First-principles data

Within r2SCAN+rVV10, NaGaPaCl6 [P-31c] is found to have a CBM effective mass of 32.00 m0. Within r2SCAN+rVV10, Cs2NaLuAt6 [Fm-3m] is found to have a CBM effective mass of 0.24 m0. Within SCAN, pyrochlore-type lanthanum zirconate (-2% biaxial strain in the (001) plane) is found to have a CBM effective mass of 1.00 m0. Tl2BiInCl6 [R3] was studied in r2SCAN+rVV10, where its CBM effective mass equals 1.30 m0. CuH4WNS4 [I-4] was studied in rVV10, where its CBM effective mass equals 2.35 m0. orthorhombic ErYMgS₄ [Imma, no. 74] was studied in r2SCAN, where its CBM effective mass equals 0.48 m0. Within r2SCAN+rVV10, Sr2P7I [P213] is found to have a CBM effective mass of 3.60 m0. rhombohedral NdMn₃V₄O₁₂ [R3̄, no. 148] was studied in r2SCAN+U, where its CBM effective mass equals 2.70 m0. Within r2SCAN+rVV10, triclinic C₁₀H₈Br₂N₂Zn [P1̄, no. 2] is found to have a CBM effective mass of 5.10 m0. rhombohedral COTe [R3m, no. 160] was studied in r2SCAN+D3(BJ), where its CBM effective mass equals 1.08 m0. Within r2SCAN+rVV10, CsPbHoCl6 [P312] is found to have a CBM effective mass of 2.80 m0. monoclinic Rb₂B₂S₇ [C2/c, no. 15] was studied in r2SCAN+rVV10, where its CBM effective mass equals 1.10 m0. BiGaAl2O6 [C2/c] was studied in r2SCAN, where its CBM effective mass equals 1.50 m0. monoclinic Mg₃ZnV₈O₁₆ [C2, no. 5] was studied in r2SCAN+U, where its CBM effective mass equals 13.00 m0. C16H14O2 [P21] was studied in r2SCAN+rVV10, where its CBM effective mass equals 8.20 m0. Within PBEsol, beta-beryllium oxide (+2% biaxial strain in the (100) plane) is found to have a CBM effective mass of 0.56 m0. rhombohedral YAuO₂ [R3̄m, no. 166] was studied in r2SCAN+D3(BJ)-ATM, where its CBM effective mass equals 0.41 m0. trigonal NaRbZnS₂ [P3m1, no. 156] was studied in BEEF-vdW, where its CBM effective mass equals 0.21 m0. trigonal KIrS₂ [P3̄m1, no. 164] was studied in r2SCAN+SOC, where its CBM effective mass equals 0.48 m0. Cs2AgBiI6 [Fm-3m] was studied in r2SCAN+rVV10, where its CBM effective mass equals 0.22 m0. trigonal TlCaScCl₆ [P3̄1c, no. 163] was studied in r2SCAN+rVV10, where its CBM effective mass equals 3.70 m0. monoclinic Rb₃TaTeSePo₂ [Cm, no. 8] was studied in WC, where its CBM effective mass equals 0.90 m0. Within r2SCAN, monoclinic ScInW₂N₆ [Pm, no. 6] (remark: doubtful) is found to have a CBM effective mass of 1.03 m0. tetragonal CdGa₂SnAs₄ [I4̄2m, no. 121] was studied in HISS, where its CBM effective mass equals 0.06 m0. SrScF5 [Immm] was studied in r2SCAN (remark: doubtful), where its CBM effective mass equals 3.31 m0. Within r2SCAN+rVV10, tetragonal pentaborane [I4mm, no. 107] is found to have a CBM effective mass of 1.10 m0. monoclinic SnBi₄S₇ [Cm, no. 8] (-4.5% uniaxial strain along [100]) was studied in GLLB-SC, where its CBM effective mass equals 0.26 m0. Within r2SCAN+rVV10, orthorhombic Ca₂MnSb₂ [Cmc2₁, no. 36] is found to have a CBM effective mass of 0.44 m0. trigonal In₂Al₂STe₃ [P3m1, no. 156] (+1% biaxial strain in the (0001) plane) was studied in r2SCAN+D3(BJ), where its CBM effective mass equals 0.19 m0. rhombohedral KMg₄As₃ [R3̄m, no. 166] (on the lattice of KMg4Sb3) was studied in HSE06, where its CBM effective mass equals 0.12 m0. tetragonal HfZrSn₂S₈ [I4̄m2, no. 119] was studied in HSE06 (remark: doubtful), where its CBM effective mass equals 0.19 m0. Within r2SCAN, orthorhombic ordered Sc₀.₈In₀.₂N [Immm, no. 71] is found to have a CBM effective mass of 0.34 m0.